First-principles data

r2SCAN meta-GGA gives Pd12Bi3Te [P4/mmm] a product of resistivity and electron mean free path along the least favourable axis of 29.5 ×10⁻¹⁶ Ω m².
r2SCAN meta-GGA gives DyNiSn [P-62m] (remark: metallic, and in good metals electrons carry most of the heat) a B/G of 1.75, a v$_l$ of 4.37 km s⁻¹, a transverse speed of sound of 2.49 km s⁻¹, a Debye sound velocity v$_D$ of 2.76 km s⁻¹, a Debye temperature θ$_D$ of 305 K and a κ$_L$,min of 0.71 W/m·K.
HSE06 hybrid DFT predicts that MgZn4O5 [P3m1] has a high-frequency dielectric constant ε$_∞$ of 3.50, a refractive index of 1.87, a birefringence magnitude of 0.001, a below-gap reflectance of 0.092 and an α$_e$ of 12.8 Å³ per formula unit.
r2SCAN meta-GGA gives magnesium iodate [P2$_1$] (remark: signs depend on the cell's orientation) a d$_{22}$ (SHG) of -7.16 pm/V, a d$_{23}$ (SHG) of -7.14 pm/V, a d$_{16}$ (SHG) of -6.61 pm/V and a d$_{14}$ (SHG) of -0.01 pm/V.